{"compound": "GaMnPtRh", "space_group": "F-43m", "system": "in the MnRhPtAl lattice", "method": "r2SCAN-L", "total magnetic moment per atom [μB per atom]": 1.19}
{"compound": "Cl7Cu4Rb", "space_group": "Pmn2_1", "method": "r2SCAN+U+rVV10", "total magnetic moment per atom [μB per atom]": 0.17}
{"compound": "Co3LaPd2", "space_group": "Cmmm", "system": "-1% [010] uniaxial strain", "method": "DFT (PBEsol)", "total magnetic moment per atom [μB per atom]": 0.77}
{"compound": "tristrontium aluminate (Sr3Al2O6)", "space_group": "I4/mmm", "method": "r2SCAN meta-GGA", "total magnetic moment per atom [μB per atom]": 0.00}
{"compound": "Ti2Nb2C3Cl2", "space_group": "R-3m", "method": "vdW-DF3-opt2", "total magnetic moment per atom [μB per atom]": 0.00}
{"compound": "Be4ZrN4", "space_group": "I4/m", "method": "r2SCAN meta-GGA", "total magnetic moment per atom [μB per atom]": 0.00}
{"compound": "Ce2HfN4Zr", "space_group": "P2/m", "method": "r2SCAN meta-GGA", "total magnetic moment per atom [μB per atom]": 0.00}
{"compound": "AsClEuO2", "space_group": "P2_1/m", "method": "r2SCAN meta-GGA", "total magnetic moment per atom [μB per atom]": 1.40}
{"compound": "copper zinc silicon sulfide (Cu2ZnSiS4)", "space_group": "Pmn2_1", "method": "r2SCAN+rVV10", "total magnetic moment per atom [μB per atom]": 0.00}
{"compound": "MnSiSr", "space_group": "P4/nmm", "method": "r2SCAN+rVV10", "total magnetic moment per atom [μB per atom]": 0.00}
{"compound": "NaSr2SbO", "space_group": "P4/mmm", "method": "r2SCAN+rVV10", "total magnetic moment per atom [μB per atom]": 0.00}
{"compound": "Ti5NbZn4", "space_group": "P4/mmm", "method": "r2SCAN meta-GGA", "total magnetic moment per atom [μB per atom]": 0.00}
{"compound": "Ag2MnS8V3", "space_group": "R3m", "method": "r2SCAN+rVV10", "total magnetic moment per atom [μB per atom]": 0.57}
{"compound": "Cu4Si3Y", "space_group": "P4/mmm", "method": "r2SCAN meta-GGA", "total magnetic moment per atom [μB per atom]": 0.00}
{"compound": "Co2O5V", "space_group": "C2/c", "method": "r2SCAN+U", "total magnetic moment per atom [μB per atom]": 0.00}
{"compound": "AmCsCuS3", "space_group": "Cmcm", "method": "r2SCAN+rVV10", "total magnetic moment per atom [μB per atom]": 0.83}
{"compound": "ludlockite As10Fe4O22Pb", "system": "(001)-plane biaxial strain: +1%, cell clamped out of plane", "method": "DFT-LDA", "remark": "not the ground state", "total magnetic moment per atom [μB per atom]": 0.54}
{"compound": "AlF7Pb", "space_group": "P2_1", "method": "r2SCAN meta-GGA", "total magnetic moment per atom [μB per atom]": 0.00}
{"compound": "Fe3NiV12", "space_group": "Pmmm", "method": "r2SCAN meta-GGA", "total magnetic moment per atom [μB per atom]": 0.03}
{"compound": "Cl5CsNiRb", "space_group": "Imm2", "method": "DFT (PBEsol)", "total magnetic moment per atom [μB per atom]": 0.12}
{"compound": "BaCaSrFeO6", "space_group": "I-4", "method": "r2SCAN meta-GGA", "total magnetic moment per atom [μB per atom]": 0.40}
{"compound": "Bi2La4Sb", "space_group": "I-42d", "method": "r2SCAN+rVV10", "total magnetic moment per atom [μB per atom]": 0.31}
{"compound": "Ga3AlN4", "space_group": "Pm", "method": "r2SCAN meta-GGA", "total magnetic moment per atom [μB per atom]": 0.00}
{"compound": "AsFNi2O4", "space_group": "Pnnm", "method": "r2SCAN+U", "total magnetic moment per atom [μB per atom]": 0.00}